Computed values

Ti4VC4N (I4/m) was studied in r2SCAN, where its calculated band gap equals 0.00 eV.
Within an independent-particle absorption spectrum (r²SCAN, shifted to HSE06's gap), Tl2Ti4O9 (C2/m) (gap: HSE06, wavelength: 589, thickness: 500) is found to have a calculated height of the onset of absorption above the band gap of 0.27 eV, a refractive index at 589 nm of 2.33 and a birefringence at 589 nm of 0.109.
palmierite-type Ba3Nb2O8 was studied in r2SCAN, where its electron density of states mass equals 0.53 m_e, its effective density of conduction states at 300 K equals 9.8e+18 per cm³, its distance to the next conduction band equals 0.09 eV, its hole mass equals 3.2 m_e, its hole density of states mass equals 8.0 m_e and its effective density of valence states at 300 K equals 5.7e+20 per cm³.
Within r²SCAN+U, bismuth copper oxide (Bi2Cu3O8) (P2_1/c, No. 14) is found to have an electrons per atom (filled shells, O 2p) of 4.9 and a band centre from the Fermi level (filled shells, O 2p) of -3.29 eV.